Computed values

Calculations on CuRhAsO6 [P-31c] with r2SCAN meta-GGA yield a vibrational entropy (50 K) of 6.3 J/(mol K), a vibrational entropy (100 K) of 30.6 J/(mol K), a vibrational entropy (200 K) of 91.8 J/(mol K), a vibrational entropy (298 K) of 149.4 J/(mol K), a vibrational entropy (600 K) of 281.7 J/(mol K) and a vibrational entropy (1000 K) of 389.7 J/(mol K).

Calculations on LaKP₄O₁₂ [P2₁, no. 4] with r2SCAN meta-GGA yield a vibrational entropy (50 K) of 31 J/(mol K), a vibrational entropy (100 K) of 97 J/(mol K), a vibrational entropy (200 K) of 223 J/(mol K), a vibrational entropy (298 K) of 326 J/(mol K), a vibrational entropy (600 K) of 563 J/(mol K) and a vibrational entropy (1000 K) of 770 J/(mol K).

Calculations on NiTaP [Pnma, no. 62] with r2SCAN meta-GGA yield a vibrational entropy (50 K) of 5.4 J/(mol K), a vibrational entropy (100 K) of 22.8 J/(mol K), a vibrational entropy (200 K) of 56.7 J/(mol K), a vibrational entropy (298 K) of 81.9 J/(mol K), a vibrational entropy (600 K) of 130.8 J/(mol K) and a vibrational entropy (1000 K) of 168.3 J/(mol K).

Calculations on RbSeF₅ [Pnma, no. 62] with r2SCAN meta-GGA yield a vibrational entropy (50 K) of 37.8 J/(mol K), a vibrational entropy (100 K) of 86.1 J/(mol K), a vibrational entropy (200 K) of 161.7 J/(mol K), a vibrational entropy (298 K) of 217.7 J/(mol K), a vibrational entropy (600 K) of 329.0 J/(mol K) and a vibrational entropy (1000 K) of 415.8 J/(mol K).

Calculations on HoNa₃Cl₆ [P2₁/c, no. 14] with r2SCAN+rVV10 yield a vibrational entropy (50 K) of 57 J/(mol K), a vibrational entropy (100 K) of 150 J/(mol K), a vibrational entropy (200 K) of 291 J/(mol K), a vibrational entropy (298 K) of 383 J/(mol K), a vibrational entropy (600 K) of 553 J/(mol K) and a vibrational entropy (1000 K) of 680 J/(mol K).

With r2SCAN meta-GGA, we obtain for Ru4Al3B2 [P4/mmm] a vibrational entropy (50 K) of 7.2 J/(mol K), a vibrational entropy (100 K) of 37.8 J/(mol K), a vibrational entropy (200 K) of 117.9 J/(mol K), a vibrational entropy (298 K) of 185.4 J/(mol K), a vibrational entropy (600 K) of 326.7 J/(mol K) and a vibrational entropy (1000 K) of 437.4 J/(mol K).

Calculations on EuS₂C₂N₂ [C2/c, no. 15] with r2SCAN meta-GGA yield a vibrational entropy (50 K) of 25.2 J/(mol K), a vibrational entropy (100 K) of 68.6 J/(mol K), a vibrational entropy (200 K) of 135.8 J/(mol K), a vibrational entropy (298 K) of 184.8 J/(mol K), a vibrational entropy (600 K) of 284.2 J/(mol K) and a vibrational entropy (1000 K) of 364.7 J/(mol K).

With r2SCAN+rVV10, we obtain for K2AuP [Cmcm] a vibrational entropy (50 K) of 30.4 J/(mol K), a vibrational entropy (100 K) of 72.4 J/(mol K), a vibrational entropy (200 K) of 130.0 J/(mol K), a vibrational entropy (298 K) of 167.2 J/(mol K), a vibrational entropy (600 K) of 235.6 J/(mol K) and a vibrational entropy (1000 K) of 286.0 J/(mol K).

Calculations on RuAsP [P2/m, no. 10] with r2SCAN meta-GGA yield a vibrational entropy (50 K) of 2.4 J/(mol K), a vibrational entropy (100 K) of 14.7 J/(mol K), a vibrational entropy (200 K) of 45.3 J/(mol K), a vibrational entropy (298 K) of 69.9 J/(mol K), a vibrational entropy (600 K) of 118.5 J/(mol K) and a vibrational entropy (1000 K) of 156.0 J/(mol K).

With r2SCAN meta-GGA, we obtain for Co₂LaB₂ [I4/mmm, no. 139] a vibrational entropy (50 K) of 8.0 J/(mol K), a vibrational entropy (100 K) of 29.0 J/(mol K), a vibrational entropy (200 K) of 71.5 J/(mol K), a vibrational entropy (298 K) of 106.5 J/(mol K), a vibrational entropy (600 K) of 182.5 J/(mol K) and a vibrational entropy (1000 K) of 243.5 J/(mol K).

Calculations on RhMn₂Se₄ [Cm, no. 8] with r2SCAN meta-GGA yield a vibrational entropy (50 K) of 29.4 J/(mol K), a vibrational entropy (100 K) of 91.0 J/(mol K), a vibrational entropy (200 K) of 188.3 J/(mol K), a vibrational entropy (298 K) of 253.4 J/(mol K), a vibrational entropy (600 K) of 372.4 J/(mol K) and a vibrational entropy (1000 K) of 460.6 J/(mol K).

Calculations on AgInSe₂O₈ [C2/m, no. 12] with r2SCAN meta-GGA yield a vibrational entropy (50 K) of 38 J/(mol K), a vibrational entropy (100 K) of 101 J/(mol K), a vibrational entropy (200 K) of 205 J/(mol K), a vibrational entropy (298 K) of 288 J/(mol K), a vibrational entropy (600 K) of 463 J/(mol K) and a vibrational entropy (1000 K) of 607 J/(mol K).

With r2SCAN meta-GGA, we obtain for Ga7AlAs8 [F-43m] a vibrational entropy (50 K) of 51 J/(mol K), a vibrational entropy (100 K) of 163 J/(mol K), a vibrational entropy (200 K) of 363 J/(mol K), a vibrational entropy (298 K) of 504 J/(mol K), a vibrational entropy (600 K) of 771 J/(mol K) and a vibrational entropy (1000 K) of 973 J/(mol K).

With r2SCAN meta-GGA, we obtain for Cu₂SrO₂ [I4₁/amd, no. 141] a vibrational entropy (50 K) of 18.5 J/(mol K), a vibrational entropy (100 K) of 54.5 J/(mol K), a vibrational entropy (200 K) of 110.5 J/(mol K), a vibrational entropy (298 K) of 150.5 J/(mol K), a vibrational entropy (600 K) of 230.0 J/(mol K) and a vibrational entropy (1000 K) of 292.0 J/(mol K).

Calculations on TiSnGeO6 [P-31c] with r2SCAN meta-GGA yield a vibrational entropy (50 K) of 4.5 J/(mol K), a vibrational entropy (100 K) of 25.2 J/(mol K), a vibrational entropy (200 K) of 81.9 J/(mol K), a vibrational entropy (298 K) of 137.7 J/(mol K), a vibrational entropy (600 K) of 268.2 J/(mol K) and a vibrational entropy (1000 K) of 376.2 J/(mol K).

Calculations on BaB₄O₇ [Pmn2₁, no. 31] with r2SCAN meta-GGA yield a vibrational entropy (50 K) of 6 J/(mol K), a vibrational entropy (100 K) of 25 J/(mol K), a vibrational entropy (200 K) of 73 J/(mol K), a vibrational entropy (298 K) of 125 J/(mol K), a vibrational entropy (600 K) of 266 J/(mol K) and a vibrational entropy (1000 K) of 400 J/(mol K).